Calculated properties

SnIr2MnSc2 in #164 by AM05 (remark: another spin order may be lower) -> total spin moment 3.92 μB/formula unit
IrAsO5 in #12 by r2SCAN+rVV10 (remark: the magnetic order is undecided) -> total spin moment 1.99 μB/formula unit
VSn3S8 in P2/m by r2SCAN+rVV10 (remark: another spin order may be lower) -> total spin moment 1.00 μB/formula unit
Tb2O2Te in #139 by HSE03 (remark: other calculations of this phase find no net moment) -> total spin moment 12.0 μB/formula unit
AlLa2O3N in #63 by r2SCAN meta-GGA -> total spin moment 0.00 μB/formula unit
marcasite-type RuP2 in #58 by HSE06 hybrid DFT -> total spin moment 0.00 μB/formula unit
MnSe in #63 by DFT (PBEsol) -> total spin moment 0.00 μB/formula unit
Re2Ba6ON6 in #148 by r2SCAN meta-GGA -> total spin moment 0.00 μB/formula unit
Rh9MoCr2 in #164 by PBEsol+SOC (remark: another spin order may be lower) -> total spin moment 3.06 μB/formula unit
NiKCl3 in #12 by HSE06 hybrid DFT (remark: another spin order may be lower) -> total spin moment 2.0 μB/formula unit
GaGeF7 in #74 by r2SCAN+rVV10 -> total spin moment 0.00 μB/formula unit
Al2NdLaO2Se4 in #8 by PBEsol+SOC (remark: another spin order may be lower) -> total spin moment 2.99 μB/formula unit
P2Br4 in #2 by r2SCAN+D4 -> total spin moment 0.00 μB/formula unit
PdCo4Pt in #156 by SCAN+rVV10 (remark: another spin order may be lower) -> total spin moment 8.00 μB/formula unit
LuRb3Cl6 in #14 by r2SCAN+rVV10 -> total spin moment 0.00 μB/formula unit
Cs3AcV2O8 in P-3m1 by r2SCAN meta-GGA -> total spin moment 0.00 μB/formula unit
Mn2SrBaO6 in #225 by DFT (PBEsol) (remark: not the ground state) -> total spin moment 6.0 μB/formula unit
Li2BaI4 in Cccm by r2SCAN+rVV10 -> total spin moment 0.00 μB/formula unit
Mn2FeSn in F-43m by HSE06 hybrid DFT (remark: another spin order may be lower) -> total spin moment 11.35 μB/formula unit
KInC2N4 in #12 by r2SCAN meta-GGA -> total spin moment 0.00 μB/formula unit
GeNbTe3 in #156 by r2SCAN+D4 (remark: the magnetic order is undecided) -> total spin moment 0.00 μB/formula unit
CdCr2GeO6 in R3 by mTASK (remark: another spin order may be lower) -> total spin moment 6.0 μB/formula unit
α-PbF2 by HSE06 hybrid DFT -> total spin moment 0.00 μB/formula unit
TiTeS in #156 by r2SCAN+rVV10 -> total spin moment 0.00 μB/formula unit